{"compound": "CrB-type TaB(001)/orthorhombic Ag2GeO3(011) stack", "method": "r2SCAN+rVV10", "remark": "this method failed a lab check: work of separation", "work of separation [J/m²]": 3.19}
{"compound": "I4/mmm In(110) on Pnma Ni2Ge(101), fit 3", "method": "r2SCAN+rVV10", "work of separation [J/m²]": 2.14, "shortest distance across [Å]": 2.48, "contact potential [eV]": -0.680}
{"compound": "wolframite-type ZnWO4(010)/tetragonal CuInS2(101) stack", "method": "r2SCAN+rVV10", "work of separation [J/m²]": 0.493, "shortest distance across [Å]": 2.04, "interface dipole [eV]": 0.0917}
{"compound": "orthorhombic FeAl6(001)/hexagonal Ru(0001) stack, coincidence cell 2", "method": "r2SCAN+rVV10", "work of separation [J/m²]": 4.67, "shortest distance across [Å]": 2.51, "contact potential [eV]": -0.915}
{"compound": "P4/mbm RbAlF4(100) on R-3m RbNdO2(0001)", "method": "r2SCAN+rVV10", "work of separation [J/m²]": 0.423, "shortest distance across [Å]": 2.72, "interface dipole [eV]": 1.87}
{"compound": "orthorhombic RuP2(010)/cubic RbI(110) stack", "method": "r2SCAN+rVV10", "work of separation [J/m²]": 0.51, "shortest distance across [Å]": 3.05, "interface dipole [eV]": 1.33}
{"compound": "HfC(001) with a Re(0001) overlayer", "method": "r2SCAN+rVV10", "work of separation [J/m²]": 3.67, "work of adhesion (at most twice the metal's surface energy) [J/m²]": 3.67, "contact angle [degrees]": 81.6, "spacing [Å]": 2.28}
{"compound": "D0a Cu3Al(100)/rhombohedral CuAlO2(01-12) stack", "method": "r2SCAN+rVV10", "remark": "this method failed a lab check: work of separation", "work of separation [J/m²]": 0.97}
{"compound": "P-62m NaO(10-10) on Fm-3m LiI(100)", "method": "r2SCAN+rVV10", "work of separation [J/m²]": 1.02, "shortest distance across [Å]": 1.85, "interface dipole [eV]": -1.87}
{"compound": "Ta-ended Ta2AlC(0001) with a Mg(0001) overlayer", "method": "r2SCAN+rVV10", "work of separation [J/m²]": 3.14, "work of adhesion (at most twice the metal's surface energy) [J/m²]": 1.33, "contact angle [degrees]": 0, "spacing [Å]": 2.45}
{"compound": "α-Al(100)/sillenite-type Bi12GeO20(100) stack", "method": "r2SCAN+rVV10", "remark": "this method failed a lab check: work of separation", "work of separation [J/m²]": 1.77}
{"compound": "Pnnm CrB4(101) on Fm-3m BaSe(100)", "method": "r2SCAN+rVV10", "remark": "this method failed a lab check: work of separation", "work of separation [J/m²]": 0.76}
{"compound": "P-6m2 NbN(10-10) on P6/mmm SrAg5(10-10)", "method": "r2SCAN+rVV10", "work of separation [J/m²]": 1.81, "shortest distance across [Å]": 2.28, "contact potential [eV]": 2.37}
{"compound": "cubic RhSi(100)/sillenite-type Bi12GeO20(100) stack", "method": "r2SCAN+rVV10", "remark": "this method failed a lab check: work of separation", "work of separation [J/m²]": 1.25}
{"compound": "Im-3m Na(100) on F-43m GaN(110)", "method": "r2SCAN+rVV10", "remark": "this method failed a lab check: work of separation", "work of separation [J/m²]": 0.866}
{"compound": "hexagonal Pt2Si3(0001)/CaF2-type NiSi2(111) stack", "method": "r2SCAN+rVV10", "work of separation [J/m²]": 3.23, "shortest distance across [Å]": 2.55, "contact potential [eV]": -0.0740}
{"compound": "α-Ta(110)/hexagonal AlN(10-10) stack", "method": "r2SCAN+rVV10", "remark": "this method failed a lab check: work of separation", "work of separation [J/m²]": 2.85}
{"compound": "orthorhombic P(010)/orthorhombic CsPbBr3(010) stack", "method": "r2SCAN+rVV10", "work of separation [J/m²]": 0.300, "shortest distance across [Å]": 3.35, "interface dipole [eV]": -0.439}
{"compound": "monoclinic Nb2Se3(10-1)/orthorhombic SrCO3(101) stack", "method": "r2SCAN+rVV10", "remark": "this method failed a lab check: work of separation", "work of separation [J/m²]": 0.39}
{"compound": "orthorhombic Y3GaO6(110)/trigonal Mg3Sb2(10-11) stack", "method": "r2SCAN+rVV10", "work of separation [J/m²]": 1.09, "shortest distance across [Å]": 2.01, "interface dipole [eV]": -1.57}
{"compound": "tetragonal InGaSb2(100) [zincblende (110)]/orthorhombic Rb2S5(001) stack", "method": "r2SCAN+rVV10", "work of separation [J/m²]": 0.28, "shortest distance across [Å]": 2.80, "interface dipole [eV]": 1.31}
{"compound": "tetragonal InGaP2(100) [zincblende (110)]/cubic ZrO2(110) stack", "method": "r2SCAN+rVV10", "work of separation [J/m²]": 0.92, "shortest distance across [Å]": 1.82, "interface dipole [eV]": 2.53}
{"compound": "hexagonal CdS(10-10)/tetragonal MgSiAs2(110) stack", "method": "r2SCAN+rVV10", "work of separation [J/m²]": 0.671, "shortest distance across [Å]": 2.29, "interface dipole [eV]": 0.348}
{"compound": "I41/amd ThCl4(101) on I-42d AgInS2(110)", "method": "r2SCAN+rVV10", "work of separation [J/m²]": 0.493, "shortest distance across [Å]": 2.59, "interface dipole [eV]": 0.249}